Simulation summary

Q: What does PBEsol give for Mn2IrCo2PdGa2 (space group P4mm) (remark: another spin order may be lower)?
A: The total spin moment per formula unit is 9.31 μB.

Task: estimate the r2SCAN result for Fe3GaO (space group #221) (remark: another spin order may be lower).
Answer: magnetic moment per formula unit 6.69 μB

Task: estimate the r²SCAN+rVV10 result for PuP2H8Cl6 (space group Fm-3m).
Answer: magnetic moment per formula unit 0.00 μB

Task: estimate the r²SCAN+rVV10 result for BaCaY2Te5 (space group #63).
Answer: magnetic moment per formula unit 0.00 μB

Task: estimate the r²SCAN+U result for CrTaV2O6 (space group R3).
Answer: net magnetic moment 0.00 μB per formula unit

Task: estimate the r2SCAN result for Ag2GaAlTe4 (space group #82).
Answer: magnetic moment 0.00 μB per formula unit

Q: What does r2SCAN give for Co2NiZnC (space group #123)?
A: The magnetic moment is 0.00 μB per formula unit.

Task: estimate the r2SCAN result for MnCo4Ni (space group #164).
Answer: net magnetic moment 11.77 μB/formula unit

Q: What does r2SCAN give for YNbGe (space group #129)?
A: The total magnetic moment is 0.70 μB/formula unit.

Task: estimate the PBEsol result for CrPt6Pb (space group #123) (remark: another spin order may be lower).
Answer: total magnetic moment per formula unit 2.82 μB

Task: estimate the HSE06+D3 result for InTeCl (space group Pnnm).
Answer: magnetic moment 0.00 μB per formula unit

Q: What does r2SCAN give for pyrochlore Pt2In2O7?
A: The total spin moment is 0.00 μB/formula unit.